DFT results

1. W<sub>2</sub>SnTeS<sub>3</sub>Se<sub>2</sub>, isolated sheet: r²SCAN+rVV10 (remark: doubtful: it includes the strain energy of another functional's geometry) ΔE<sub>mix</sub> vs. isostructural 2D W<sub>2</sub>SnS<sub>4</sub>Se<sub>2</sub> and 2D W<sub>2</sub>SnTe<sub>4</sub>Se<sub>2</sub> -7.294 meV per atom